Simulation summary

Formula, Symmetry, Case, Method, Result
Al2MnSSe3, "P1, No. 1", -, r2SCAN, shear modulus G 21.9 GPa; E-modulus 55.7 GPa; Poisson ratio 0.27; mass per unit volume 3.69 g/cm^3; modulus of hydrostatic compression 40.4 GPa; universal anisotropy index (5G_V/GR + KV/KR − 6) 1.1
rhombohedral FOY, -, substitutional nitrogen impurity at the oxygen site, DD-RSH-CAM, no-phonon line energy for electron trapping by the defect in charge state 0 4.61 eV; reorganization energy for electron capture by the q = 0 defect 1.38 eV; average vibrational quantum for electron capture by a centre of charge 0 49 meV; lower bound on the HR factor for electron capture at charge 0 27.9; classical electron capture barrier ΔEb (initial charge 0) 1.89 eV; emission peak energy for radiative electron capture in charge state 0 3.23 eV
NaSTl, "P3m1, No. 156", -, r2SCAN, "mass per unit volume 5.266 g/cm^3; mean distance to the closest neighbouring atom 2.770 Å; unit-cell parameter a 4.086 Å; unit cell dimension c 5.657 Å; ⟨dNN⟩ (Na site, 3-fold coordination) 2.731 Å"
Fe2Ni7Y3, "R-3m, No. 166", -, r2SCAN, mean atoms-in-molecules (AIM) charge on Y 1.57 e; mean atoms-in-molecules (AIM) charge on Fe 0.04 e; mean atoms-in-molecules (AIM) charge on Ni -0.68 e